PS [C2/c] was studied in LDA, where its unit cell volume (Z = 16) equals 659.1 Å³ and its volume per atom equals 20.60 Å³.

Ga3BP4 [Cm] was studied in GAM, where its cell volume equals 293.1 Å³ and its number of atoms in the cell equals 16.

Within r2SCANh, Na2Zn3(SeO3)4 [C2/c] is found to have a cell volume V (84 atoms) of 1188 Å³ and a volume per atom of 14.14 Å³.

ZrCl4 [P2/c] was studied in PBE+D3(BJ) (remark: doubtful), where its unit cell volume equals 275.5 Å³ and its number of formula units Z equals 2.

Within r²SCAN, Al3B3As4Sb2 [P3m1] is found to have a unit cell volume of 240.1 Å³ and a number of formula units Z of 1.

Nb2O5 [Pnma] was studied in GGA-PBEsol, where its cell volume V equals 388.8 Å³ and its number of formula units Z equals 4.

Within MACE-MPA-0 (machine-learned potential), TaNi3GeSi3 [Pm] (remark: doubtful: it relaxed to a cell whose proportions differ from the given one's by over 8%) is found to have a volume of the conventional unit cell of 109.3 Å³ and a number of formula units Z of 1.

Within optPBE-vdW, Nb3As [Pm-3n] is found to have a cell volume V of 137.1 Å³ and a number of atoms in the cell of 8.

Within SOGGA, VNbC [R3m] is found to have a unit cell volume (hexagonal axes, 9 atoms) of 110.5 Å³.

Within GGA-PBEsol, MoIr3Al2 [P4/mmm] is found to have a unit cell volume of 82.46 Å³, a number of atoms in the cell of 6 and a volume per atom of 13.74 Å³.

Within r2SCAN+SOC, ordered Pd3In1.5Ga0.5Hf [Cmmm] is found to have a unit cell volume (24 atoms) of 414.6 Å³.

Within GGA-PBEsol, In3As2Sb [P1] (remark: doubtful: it relaxed to a cell whose proportions differ from the given one's by over 8%) is found to have a unit cell volume (12 atoms) of 363.6 Å³.

Mg5Au4Zn4 [I4/m] was studied in r²SCAN, where its volume of the conventional unit cell equals 463.8 Å³ and its number of formula units Z equals 2.

Within r²SCAN, orthorhombic CrVO4 [Cmcm] (remark: not the ground state) is found to have a conventional cell volume of 276.8 Å³ and a number of formula units Z of 4.

AuO2F [C2221] was studied in SCAN+rVV10, where its conventional cell volume equals 212.6 Å³, its number of formula units Z equals 4 and its volume per atom equals 13.29 Å³.

Within HISS, BaTi2As2O [P4/mmm] is found to have a cell volume of 118.2 Å³ and a number of atoms in the cell of 6.

ordered Al0.25Ga0.75Sb [P-43m] was studied in GGA-PBE, where its unit cell volume equals 240.4 Å³ and its number of atoms in the cell equals 8.

Within GGA-PBE, HfW3Mo2N6 [C2/m] is found to have a conventional cell volume (24 atoms) of 250.4 Å³.

SnMgO2 [P21/m] was studied in PBE+D3(BJ), where its unit-cell volume (Z = 2) equals 128.7 Å³ and its volume per atom equals 16.09 Å³.

Pd3Pt3AlIn [C2/m] was studied in GGA-PBEsol, where its unit cell volume (Z = 2) equals 241.7 Å³.

TaW2Re [F-43m] was studied in PET-OMat-S (machine-learned potential), where its conventional cell volume (16 atoms) equals 260.7 Å³.

Fe5Ga3 [Fmm2] was studied in r²SCAN, where its unit cell volume (Z = 4) equals 407.4 Å³.

Within GGA-PBEsol, ZrIr6Al5 [Cmmm] is found to have a unit cell volume of 340.4 Å³ and a number of atoms in the cell of 24.

Within PET-OMat-S (machine-learned potential), B2 YZn is found to have a unit cell volume of 45.84 Å³ and a number of formula units Z of 1.

NiPS3 [C2/m] was studied in HSE, where its cell volume V equals 428.4 Å³, its number of atoms in the cell equals 20 and its volume per atom equals 21.42 Å³.

Sr3S2Se [P-3m1] was studied in r²SCAN, where its unit cell volume (Z = 1) equals 172.3 Å³.

CaIrGe [P4/nmm] was studied in r²SCAN, where its unit cell volume (6 atoms) equals 121.4 Å³.

Fe9PtPd2 [Cmmm] was studied in EAM (force field), where its volume of the unit cell equals 298.2 Å³ and its number of formula units Z equals 2.

Within r²SCAN, InGa2Zn [Pmmm] is found to have a volume of the unit cell (4 atoms) of 77.38 Å³.

Within r²SCAN, CrMn2Fe5 [I4/mmm] is found to have a unit cell volume of 197.1 Å³ and a number of atoms in the cell of 16.

rock-salt CeS was studied in GGA-PBE, where its unit-cell volume (8 atoms) equals 184.4 Å³.

Within SevenNet-0 (machine-learned potential), BaAl2SnO6 [P4/mmm] is found to have a conventional cell volume of 112.3 Å³, a number of atoms in the cell of 10 and a volume per atom of 11.23 Å³.